Calculated properties

LaNiGe2 in No. 63 by r2SCAN -> elastic stiffness constant C11 150 GPa, elastic stiffness constant C12 70.1 GPa, elastic stiffness constant C13 58.8 GPa, elastic stiffness constant C22 174 GPa, elastic stiffness constant C23 77.7 GPa, elastic stiffness constant C33 174 GPa
Ca6Ge2O in No. 14 by r2SCAN -> elastic stiffness constant C11 82.3 GPa, elastic stiffness constant C12 21.0 GPa, elastic stiffness constant C13 25.7 GPa, elastic stiffness constant C22 48.2 GPa, elastic stiffness constant C23 14.4 GPa, elastic stiffness constant C33 84.1 GPa
TaRh2 in No. 62 by r2SCAN -> elastic stiffness constant C11 410 GPa, elastic stiffness constant C12 218 GPa, elastic stiffness constant C13 171 GPa, elastic stiffness constant C22 285 GPa, elastic stiffness constant C23 220 GPa, elastic stiffness constant C33 402 GPa
Ga3VO7 in No. 160 by r2SCAN -> elastic stiffness constant C11 215 GPa, elastic stiffness constant C12 105 GPa, elastic stiffness constant C13 124 GPa, elastic stiffness constant C33 251 GPa, elastic stiffness constant C44 64.0 GPa, elastic stiffness constant C14 1.9 GPa
Sr4LaMn5O13 in Pm by r2SCAN+U and HSE06 -> elastic stiffness constant C46 -0.9 GPa
SrMgSn(PO4)2 in No. 2 by r2SCAN -> elastic stiffness constant C24 -1.9 GPa, elastic stiffness constant C25 -4.2 GPa, elastic stiffness constant C26 -5.6 GPa, elastic stiffness constant C34 4.5 GPa, elastic stiffness constant C35 -16.0 GPa, elastic stiffness constant C36 -11.7 GPa
VO2 in No. 1 by r2SCAN+U -> elastic stiffness constant C45 8.5 GPa, elastic stiffness constant C46 -5.8 GPa, elastic stiffness constant C56 -1.5 GPa
TaVGe4 in No. 12 by r2SCAN -> elastic stiffness constant C46 -1.9 GPa
AgPd(SO4)2 in No. 12 by r2SCAN -> elastic stiffness constant C11 80.6 GPa, elastic stiffness constant C12 33.5 GPa, elastic stiffness constant C13 30.1 GPa, elastic stiffness constant C22 167 GPa, elastic stiffness constant C23 56.6 GPa, elastic stiffness constant C33 83.2 GPa
LaYZr2 in No. 99 by r2SCAN -> elastic stiffness constant C11 75.9 GPa, elastic stiffness constant C12 50.8 GPa, elastic stiffness constant C13 25.5 GPa, elastic stiffness constant C33 40.3 GPa, elastic stiffness constant C44 19.9 GPa, elastic stiffness constant C66 24.6 GPa
Sr4Ca3Zn in No. 123 by r2SCAN -> elastic stiffness constant C11 30.8 GPa, elastic stiffness constant C12 5.7 GPa, elastic stiffness constant C13 13.2 GPa, elastic stiffness constant C33 21.0 GPa, elastic stiffness constant C44 12.2 GPa, elastic stiffness constant C66 5.7 GPa
SrMg(CO3)2 in No. 148 by r2SCAN -> elastic stiffness constant C15 -16.4 GPa
Sr2FeAl3O8 in No. 4 by r2SCAN+U -> elastic stiffness constant C11 152 GPa, elastic stiffness constant C12 68.6 GPa, elastic stiffness constant C13 51.3 GPa, elastic stiffness constant C22 122 GPa, elastic stiffness constant C23 36.3 GPa, elastic stiffness constant C33 120 GPa
Zr8Fe2Pd in No. 12 by r2SCAN -> elastic stiffness constant C46 -0.2 GPa
Mg8RhAu2 in No. 12 by r2SCAN -> elastic stiffness constant C46 1.9 GPa
Ba9Nb10O30 in P-1 by r2SCAN -> elastic stiffness constant C11 335 GPa, elastic stiffness constant C12 126 GPa, elastic stiffness constant C13 104 GPa, elastic stiffness constant C22 334 GPa, elastic stiffness constant C23 104 GPa, elastic stiffness constant C33 354 GPa
SrMgZn2Ga in Imm2 by r2SCAN -> elastic stiffness constant C44 34.3 GPa, elastic stiffness constant C55 34.0 GPa, elastic stiffness constant C66 27.6 GPa
ScMgPdAu in No. 216 by r2SCAN -> elastic stiffness constant C11 142 GPa, elastic stiffness constant C12 93.0 GPa, elastic stiffness constant C44 47.4 GPa
HfTiIr2Cu2Ga2 in No. 115 by r2SCAN -> elastic stiffness constant C11 264 GPa, elastic stiffness constant C12 122 GPa, elastic stiffness constant C13 184 GPa, elastic stiffness constant C33 204 GPa, elastic stiffness constant C44 68.2 GPa, elastic stiffness constant C66 19.5 GPa
C10H19NO6 in No. 1 by r2SCAN+rVV10 -> elastic stiffness constant C45 4.1 GPa, elastic stiffness constant C46 1.7 GPa, elastic stiffness constant C56 0.6 GPa
chalcopyrite LiInSe2 in No. 122 by r2SCAN+rVV10 and r2SCAN -> elastic stiffness constant C11 45.3 GPa, elastic stiffness constant C12 28.0 GPa, elastic stiffness constant C13 32.1 GPa, elastic stiffness constant C33 51.6 GPa, elastic stiffness constant C44 22.6 GPa, elastic stiffness constant C66 19.4 GPa
Y4GeAs3 in No. 221 by r2SCAN -> elastic stiffness constant C11 180 GPa, elastic stiffness constant C12 28.1 GPa, elastic stiffness constant C44 34.2 GPa
CoRh2Ge4 in C2/m by r2SCAN -> elastic stiffness constant C11 201 GPa, elastic stiffness constant C12 100 GPa, elastic stiffness constant C13 65.8 GPa, elastic stiffness constant C22 153 GPa, elastic stiffness constant C23 111 GPa, elastic stiffness constant C33 239 GPa
CuRu2(P2O7)2 in No. 2 by r2SCAN -> elastic stiffness constant C44 78.3 GPa, elastic stiffness constant C55 65.2 GPa, elastic stiffness constant C66 35.4 GPa, elastic stiffness constant C14 11.8 GPa, elastic stiffness constant C15 17.2 GPa, elastic stiffness constant C16 -27.0 GPa